First-principles data

Crystal; Space group; System; Functional; Remark; Result; experiment
wurtz-stannite Ag2CdGeS4; -; V(S), site 4b at 0.23 0.83 0.88; HSE06; further charges may be stable; "(2+/0) thermodynamic transition level above the valence band edge 0.60 eV; (2+/0) thermodynamic transition level below the conduction band edge 1.16 eV"; -
Na2Au4Zn3; Cmcm; -; r2SCAN; -; formation energy per atom -0.27 eV/atom; -
FeSn(PO4)2; P21/m; at 600 K; r2SCAN+U; -; "median mean free path (MFP) of heat-conducting phonons 22 nm; v_median of heat-carrying phonons 2.9 km/s; median relaxation time τ of the heat carriers 6.9 ps"; -
Cd3(BO3)(PO4); Pna21; -; r2SCAN; -; "conduction-band density-of-states effective mass 0.41 m₀; effective density of states for electrons at T = 300 K 6.5e+18 per cm³; gap to the next-higher conduction band 0.83 eV; m_h* 4.2 m₀; hole density-of-states effective mass 11 m₀; N_v at 300 K 8.8e+20 per cm³"; -
NiAs-type BaO; P63/mmc; -; r2SCAN; -; "high-frequency dielectric constant 4.18; lattice contribution to the static dielectric constant 19.2; RI 2.04; optical birefringence 0.046; optical reflectivity at photon energies below E_g 0.118; clamped-ion polarisability 5.05 Å³ per formula unit"; "BaO (Fm-3m): refractive index 1.98 (at 589.3 nm, 293 K); BaO (rock-salt, Fm-3m): electronic permittivity 3.8"
BaGeIrO6; P312; -; r2SCAN; -; "G 43.3 GPa; Young's modulus 114 GPa; Poisson's ratio σ 0.32; crystal density 6.30 g/cm3; incompressibility K 101 GPa; Ranganathan–Ostoja-Starzewski anisotropy index 1.2"; -
Cd2Hg3S2Te3; Cm; -; BEEF-vdW; -; calculated bandgap energy 0.00 eV; -
SrPtH4; Immm; Ag(Pt), 1 in 6; r2SCAN; -; ΔE_sub 3.52 eV; -
Mg6GaAl2; C2/c; -; r2SCAN; -; "mean atoms-in-molecules (AIM) basin volume for Mg 11.7 Å3; mean atoms-in-molecules (AIM) basin volume for Ga 46.1 Å3; mean atoms-in-molecules (AIM) basin volume for Al 34.2 Å3"; -
Mn2Cu5Au5; C2/m; -; r2SCAN; -; "number of 3d electrons per manganese atom in filled states 5.5; mean energy of the filled manganese 3d states measured from the Fermi level -3.47 eV; number of 3d electrons per copper atom in filled states 9.8; mean energy of the filled copper 3d states measured from the Fermi level -2.68 eV; number of 5d electrons per gold atom in filled states 9.7; mean energy of the filled gold 5d states measured from the Fermi level -5.09 eV"; -
C49-TiSi2 on top of Si(100), with interfacial Te; -; -; r2SCAN with HSE06 band edges; this method failed its lab check; "n-type barrier height 0.62 eV; p-type barrier height 0.50 eV"; -
Ti3Ni2Ga3; P-62m; -; r2SCAN; -; "ω_p 2.95 eV; RMS Fermi velocity 2.80 ×10⁵ m/s; bulk resistivity × electron mean free path 16.9 ×10⁻¹⁶ Ω m²; minimum plasma frequency 2.17 eV; ω_p,max 4.08 eV; ρλ along the most favorable axis 9.95 ×10⁻¹⁶ Ω m²"; -
MgRuZn; Imma; -; r2SCAN; -; "Fermi-level DOS projected onto Ru 4d orbitals (per eV per Ru atom) 0.76; Fermi-level DOS projected onto Zn 3d orbitals (per eV per Zn atom) 0.016"; -
ZrPtPdAu; Pmmm; -; HSE06; doubtful: it relaxed to a cell whose proportions differ from the given one's by over 8%; lowest optical-branch frequency at the BZ center (negative for an imaginary mode) 73.43 cm⁻¹; -
KAgFe2Cl8; P-3m1; -; r2SCAN+U+rVV10; -; m_e* in the ab plane 8.2 m₀; -
rock-salt BaTe; -; H(i), in the growth that favours it most; r2SCAN+rVV10 with HSE06 band edges; -; "charge-state +1 formation energy (E_F at the VB maximum) 0.80 eV; charge-state 0 formation energy (E_F at the VB maximum) 2.28 eV; charge-state -1 formation energy (E_F at the VB maximum) 3.24 eV"; -
MgCdZn4Se6; P3m1; -; LDA; -; calculated lowest direct bandgap 0.784 eV; -
MgCoGa; P4122; -; r2SCAN; -; atomic volume 14.6 A^3/atom; -
Zr2Ag2In; Cmmm; -; r2SCAN; -; "elastic stiffness C11 166 GPa; elastic stiffness C12 86.2 GPa; elastic stiffness C13 90.0 GPa; elastic stiffness C22 186 GPa; elastic stiffness C23 63.5 GPa; elastic stiffness C33 138 GPa"; -
MnInF3; Pm-3m; -; r2SCAN+U; -; "hull distance 60 meV per atom; crystal density 4.94 g/cm3"; -
(011)-oriented farringtonite Mg3(PO4)2 surface; P21/c; outermost layer O, subsurface Mg, O, P and O, from the bulk band edges; r2SCAN; -; surface electron affinity χ 2.32 eV; -
Hf3Ni4Ge4; Immm; -; r2SCAN; -; "elastic stiffness C11 301 GPa; elastic stiffness C12 123 GPa; elastic stiffness C13 103 GPa; elastic stiffness C22 278 GPa; elastic stiffness C23 101 GPa; elastic stiffness C33 329 GPa"; -
(001)-oriented high-temperature GeS2 surface; -; outermost layer 3 S, subsurface 2 S; r2SCAN+rVV10; -; specific surface energy 0.10 J/m²; -
Suzuki phase Li6MgBr8; -; hole carriers; r2SCAN with spin–orbit coupling; -; "Seebeck coefficient α for a doping density of 1e+18/cm³ at 300 K 659 μV/K; Seebeck coefficient α for a doping density of 1e+19/cm³ at 300 K 461 μV/K; Seebeck coefficient α for a doping density of 1e+20/cm³ at 300 K 268 μV/K; Seebeck coefficient α for a doping density of 1e+21/cm³ at 300 K 102 μV/K"; -
ZnInAlSe4; I-4; -; r2SCAN+rVV10; -; "elastic stiffness C11 60.2 GPa; elastic stiffness C12 28.7 GPa; elastic stiffness C13 34.9 GPa; elastic stiffness C33 60.2 GPa; elastic stiffness C44 34.3 GPa; elastic stiffness C66 29.8 GPa"; -
Ca2Ru2Ga2C; C2/m; -; r2SCAN; -; DOS(E_F) 0.58 per eV per atom; -
Tl2MoO4; C2; -; HSE06; -; "calculated min. direct gap 4.30 eV; calculated electronic band gap E_g with SOC included 3.94 eV; calculated direct band gap with SOC 4.15 eV"; -
cubic quadruple perovskite LaMn7O12; -; at 8 GPa; PBEsol+DMFT; -; "largest long-lived d-shell local moment in the paramagnetic state 3.948 μ_B; largest instantaneous d-electron local moment 4.027 μ_B"; -
In4S5; P-3m1; -; PBEsol; -; atomic volume 22.2 A^3/atom; -
BaSe2F10; C2/c; -; r2SCAN+rVV10 shifted to the HSE06 gap; -; "n_∞ 1.63; high-frequency dielectric constant 2.66; RI at 589 nm 1.65; birefringence Δn at long wavelengths 0.107; Δn(589 nm) 0.113; reciprocal dispersive power 52"; -
K2AuAsS4; P21/m; -; r2SCAN+rVV10; -; "one-dimensional rms displacement of K atoms at 0 K 0.071 Å; one-dimensional rms displacement of Au atoms at 0 K 0.045 Å; one-dimensional rms displacement of As atoms at 0 K 0.044 Å; one-dimensional rms displacement of S atoms at 0 K 0.063 Å"; -
RhSi on top of InGaP2(001); -; -; r2SCAN with HSE06 band edges; "this method failed a lab check: a barrier's change between two contacts on one III–V crystal; this method failed a lab check: a barrier's change between two nitrides or other such compounds on Si or Ge"; "n-type barrier height 0.89 eV; p-type barrier height 0.84 eV"; -